Simulation summary

At the HSE06 level, Co3Pt2Si5 [P4/mmm, No. 123] shows a DOS near EF (about ±0.2 eV) of 0.321 states/eV per atom.
At the r2SCAN+rVV10 with HSE06 band edges level, cubic CdSe(110) on rhombohedral RbLuSe2(10-14) shows a ΔEv (film relative to the substrate) of -0.163 eV and a ΔEc (film relative to the substrate) of -1.43 eV.
According to r2SCAN+U, the (010) surface of Ca3Fe4V6O24 [P-1] (ending in O over FeO2) has an ESS − EV (filled surface states) of 0.27 eV, an energy separation of unfilled surface states below the conduction-band bottom of 0.17 eV and a direction-averaged surface stress (tensile positive) of 2.1 N/m.
At the r2SCAN level, stannite Cu2ZnGeSe4 [I-42m] shows a ΔEf of -0.43 eV per atom.
According to HSE06, Br on Te's site in trigonal Te [P3121] has a donor level (1+/0) above Ev of 0.52 eV and an acceptor level (0/1−) above Ev of 0.59 eV.
According to r2SCAN with HSE06 band edges, a Ge substitutional on B in SrB2O4 [Pbcn, No. 60] (remark: further charges may be stable) has a zero-phonon transition energy for electron capture by the q = +1 defect of 3.60 eV, a relaxation energy E_rel (electron capture, initial charge +1) of 2.93 eV, an average phonon energy for electron capture in charge state +1 of 39 meV, a lower bound on the Huang–Rhys factor S for electron capture in charge state +1 of 74.3 and a classical activation energy for non-radiative electron capture by a centre of charge +1 of 0.04 eV.
According to r2SCAN+U, Na4FeO3 [P2_1/c, No. 14] has a convex hull distance ΔE_hull of 2 meV/atom and a mass per unit volume of 2.79 g/cc. In experiments on Na4FeO3 (Cc), the density is 2.75 g/cm³ (single crystal).
At the r2SCAN+rVV10 level, the orthorhombic SnS(100)/cubic CdS(110) interface shows a work per unit area to separate the interface into two free surfaces of 0.292 J/m2, a minimum interfacial distance of 2.79 angstrom and an interface dipole Δ of -0.385 eV.
At the r2SCAN level, Sr3Ta4O12F2 [R-3m] (remark: has imaginary modes; without LO-TO splitting) shows a highest optical phonon frequency at Γ of 888 cm-1.
At the r2SCAN level, Al2O3 [Pbca, No. 61] shows a mean force-constant self-term for Al of 335 N/m and a mean force-constant self-term for O of 303 N/m.
According to r2SCAN, the (001) surface of alpha-BaZr(PO4)2 [C2/m, No. 12] (terminated by half a plane of Ba over O, from the bulk band edges) has a surface EA of -0.30 eV.
According to HSE06+SOC, electrons as charge carriers in Al2Ge2O7 [C2/c, No. 15] has a S (900 K, doping 1e+18 cm⁻³) of -519 uV/K, a S (900 K, doping 1e+19 cm⁻³) of -323 uV/K and a S (900 K, doping 1e+20 cm⁻³) of -144 uV/K.
According to r2SCAN+DMFT at 600 K with a fixed double counting, D03-ordered Fe3Al has a daylight transmittance of a 10 nm film of the metal from dynamical mean-field theory of 24 %, an Eg from paramagnetic DMFT optics of 0.0 eV, a DMFT optical spectral weight below 0.5 eV relative to band theory of 98 %, an α_DMFT(λ = 5000 nm) of 16.2 per μm, a DMFT reflectance at 5000 nm of 74 % and a share of incident solar energy absorbed by a flat surface in DMFT of 36.4 %. When it is measured, the band gap is 0 eV (metallic, no gap).
At the r2SCAN with HSE06 band edges level, a Si vacancy in Ba2Si5N8 [Pmn2_1, No. 31] (site 2a at 0 0.6 0.47) (remark: further charges may be stable) shows a transition level (3−/4−) above Ev of 2.85 eV and a transition level (3−/4−) below Ec of 1.28 eV.
According to r2SCAN+rVV10, Sr2CaTe3 [P-3m1, No. 164] (at 600 K) has a lattice thermal conductivity along the a axis within a single 100 nm grain of 2.4 W/(m K), a grain-interior phonon thermal conductivity parallel to b at 100 nm grain size of 2.4 W/(m K) and a c-axis lattice thermal conductivity of a single 100 nm grain of 2.4 W/(m K).
At the r2SCAN+U+rVV10 level, K2GaTiCl6 [P-1, No. 2] shows a magnetization M of 0.00 μB/atom.
At the r2SCAN level, Li6Gd(BO3)3 [P21/c] (at 300 K) shows a cubic anharmonic force as a percentage of the harmonic force at classical thermal displacements of 15, a percentage contribution of four-phonon processes to the scattering of heat-carrying phonons of 15 and a 100 × κC/(κP + κC) of 39.
At the HISS+SOC level, MoIr [Cmmm, No. 65] shows a DOS near EF (about ±0.2 eV) of 0.614 states/eV per atom and an avg. Fermi velocity vF of 4.250 10⁵ m/s.
At the r2SCAN level, Rb2LiInF6 [Fm-3m, No. 225] shows a convex hull distance ΔE_hull of 0.0 meV/atom, an atomisation energy per atom of 4.10 eV per atom and a mass per unit volume of 4.59 g/cc.
According to r2SCAN+U, BaMn2TiSi2O10 [P2_1/m, No. 11] has a me* along a of 2.7 m_0 and a me*[010] of 3.5 m_0.
According to r2SCAN+rVV10, BaZnS2 [Pnma, No. 62] (remark: without LO-TO splitting) has a highest optical phonon frequency at Γ of 385 cm-1.
According to r2SCAN+rVV10, Ag3Bi3TiSe8 [R-3m, No. 166] has an Ag 4d electron count per atom (filled states) of 9.8, a band center ε_4d − E_VBM of occupied Ag states of -3.90 eV, a Bi 6s electron count per atom (filled states) of 2.0, a band center ε_6s − E_VBM of occupied Bi states of -10.87 eV, a Bi 6p electron count per atom (filled states) of 2.3 and a Ti 3d electron count per atom (filled states) of 2.5.
According to r2SCAN, LaGaTeO6 [P-31c, No. 163] has a dE_g/dP of 41.7 meV/GPa, a theoretical band gap volume deformation potential of -5.94 eV, a theoretical hydrostatic deformation potential of the lowest direct gap (dE/d ln V) of -6.14 eV and a bulk modulus (K) of 143 GPa.
At the r2SCAN+rVV10 level, C16H16BrNO [P2_1, No. 4] shows an electron effective mass of 2.60 m_0.
At the HSE06 level, the (10-10) surface of Rb2TiSi3O9 [P63/m] (ending in half a plane of O over O, from the bulk band edges) shows a surface EA of 2.15 eV.
At the DD-r2SCANH level, a Cl substitutional on I in AuI [Cmme, No. 67] (1 in 16) shows a theoretical largest eigenvalue gap in the neighborhood of the Fermi level of 2.359 eV and a theoretical energy gap between occupied and unoccupied states of 2.359 eV.
According to r2SCAN+rVV10, ordered RbSe0.5S1.5 [C2/c, No. 15] has an atomic volume of 28.1 Å3/atom.
At the r2SCAN+rVV10 level, the (110) surface of Ag2SnTeSe2 [Cmc2_1, No. 36] (terminated by half a plane of Se over Ag) shows a theoretical E_gap at the surface of 0.24 eV.
At the r2SCAN level, AlV8N9 [P6_3/mmc, No. 194] shows an atomic volume of 8.4 Å3/atom.
At the HSE06 level, the (100) surface of Cs3LaBr6 [C2/c, No. 15] (terminated by 1.5 Cs (out of 2 Cs) over 2 Br, from the bulk band edges) shows a VBM depth below vacuum of 5.92 eV.
According to r2SCAN, CrAlF6 [P4/mmm, No. 123] (spins parallel) has an atomic volume of 12.7 Å3/atom.
According to r2SCAN+rVV10 with HSE06 band edges, I41/amd YSi2(001) on I-42d AgGaTe2(103) (remark: this method failed a lab check: a barrier's change between two metals on one substrate) has a barrier height ΦBn of 0.53 eV and a barrier height ΦBp of 0.53 eV.